Y3S2 (space group R-3m, No. 166) was studied in r2SCAN, where its mean Bader basin volume (Y) equals 22.4 Å³ and its mean Bader basin volume (S) equals 26.8 Å³.
Within r2SCAN, Ga2Zn4Ba (space group Cmmm, No. 65) is found to have a mean Bader basin volume (Ba) of 25.8 Å³, a mean Bader basin volume (Zn) of 17.3 Å³ and a mean Bader basin volume (Ga) of 21.3 Å³.
Within r2SCAN, InGa2CrS6 (space group C2/c) is found to have a mean Bader basin volume (In) of 14.9 Å³, a mean Bader basin volume (Ga) of 12.5 Å³, a mean Bader basin volume (Cr) of 10.1 Å³ and a mean Bader basin volume (S) of 25.6 Å³.
Within r2SCAN, Ag4OF2 (space group I4/mmm, No. 139) is found to have a mean Bader basin volume (Ag) of 19.5 Å³, a mean Bader basin volume (O) of 9.6 Å³ and a mean Bader basin volume (F) of 12.8 Å³.
Within r2SCAN, In3Rh4Sc (space group I4/mmm, No. 139) is found to have a mean Bader basin volume (Sc) of 9.9 Å³, a mean Bader basin volume (Rh) of 18.9 Å³ and a mean Bader basin volume (In) of 15.3 Å³.
Within r2SCAN, Pt2LaCa3 (space group Pmc21, No. 26) is found to have a mean Bader basin volume (Ca) of 15.7 Å³, a mean Bader basin volume (La) of 26.2 Å³ and a mean Bader basin volume (Pt) of 44.0 Å³.
LaCu2Sb2O4Se2 (space group I4/mmm) was studied in r2SCAN+rVV10, where its mean Bader basin volume (La) equals 17.2 Å³, its mean Bader basin volume (Cu) equals 12.7 Å³, its mean Bader basin volume (Sb) equals 18.4 Å³, its mean Bader basin volume (O) equals 13.1 Å³ and its mean Bader basin volume (Se) equals 25.3 Å³.
Within r2SCAN, TaSc2LiO6 (space group R3, No. 146) is found to have a mean Bader basin volume (Li) of 3.4 Å³, a mean Bader basin volume (Sc) of 8.5 Å³, a mean Bader basin volume (Ta) of 9.1 Å³ and a mean Bader basin volume (O) of 14.3 Å³.
Within r2SCAN+rVV10, Rb2Li2ThSe4 (space group C2/m) is found to have a mean Bader basin volume (Rb) of 29.1 Å³, a mean Bader basin volume (Li) of 3.7 Å³, a mean Bader basin volume (Th) of 22.0 Å³ and a mean Bader basin volume (Se) of 41.3 Å³.
Y3ZnGa2 (space group P-3m1) was studied in r2SCAN, where its mean Bader basin volume (Y) equals 17.3 Å³, its mean Bader basin volume (Zn) equals 25.4 Å³ and its mean Bader basin volume (Ga) equals 29.1 Å³.
GaYb2 (space group Pnma, No. 62) was studied in r2SCAN, where its mean Bader basin volume (Yb) equals 20.3 Å³ and its mean Bader basin volume (Ga) equals 37.1 Å³.
ytterbium pyrogermanate (space group Fd-3m, No. 227) was studied in r2SCAN, where its mean Bader basin volume (Yb) equals 11.8 Å³, its mean Bader basin volume (Ge) equals 6.1 Å³ and its mean Bader basin volume (O) equals 11.8 Å³.